DFT results

TM gives RbHoS2 (space group R-3m) (remark: not the ground state) a net magnetic moment of 4.0 μB/formula unit.
revPBE+U gives Y2Ru3Fe3Si4 (space group P2/m) (remark: another spin order may be lower) a net magnetic moment of 4.26 μB/formula unit.
r2SCAN predicts that Na2S (space group P4/nmm) has a net magnetic moment of 0.00 μB/formula unit.
r2SCAN predicts that CeZr2O6 (space group P42/nmc) has a net magnetic moment of 0.00 μB/formula unit.
rVV10+U gives TiVO4 (space group Imm2) a net magnetic moment of 1.00 μB/formula unit.
r2SCAN gives AcVO4 (space group I41/a) a net magnetic moment of 0.00 μB/formula unit.
r2SCAN+U predicts that Ca2Cu3Mn3Ti2Tc6O24 (space group P1) has a net magnetic moment of 4.0 μB/formula unit.
AM05 gives Mg5Co6Al (space group Immm) (remark: doubtful: the result may owe much to the strain of another method's geometry; another spin order may be lower) a net magnetic moment of 6.31 μB/formula unit.